First-principles data

| Formula | Space group | Method | Remark | Result |
|---|---|---|---|---|
| TaW | Cmmm | EAM (force field) | - | unit cell volume 67.06 Å³; number of formula units Z 2; volume per atom 16.77 Å³ |
| ZnMg5 | R32 | GGA-PBEsol | - | unit cell volume (hexagonal axes, Z = 3) 372.4 Å³ |
| CsCl-type KBr | - | GGA-PBEsol | doubtful | unit cell volume 60.73 Å³; number of atoms in the cell 2 |
| beta-KrF2 | P4_2/mnm | r2SCAN+D4 | - | unit cell volume (Z = 2) 118.9 Å³ |
| CdZnMg2SeTe3 | Pm | GGA-PBEsol | - | unit cell volume (8 atoms) 242.6 Å³ |
| Pb2AlTaO6 | P4/mmm | GGA-PBEsol | - | unit cell volume 122.1 Å³; number of atoms in the cell 10; volume per atom 12.21 Å³ |
| V4Mg2O9 | C2/c | r²SCAN | - | unit cell volume (Z = 4) 597.0 Å³ |
| CsHgRuCl6 | P312 | r2SCAN+rVV10 | - | unit cell volume 287.6 Å³; number of formula units Z 1 |